Calculated properties

hexagonal Nb2SiC (P63/mmc) by MS0 -> conventional cell volume 110.5 Å³, number of atoms in the cell 8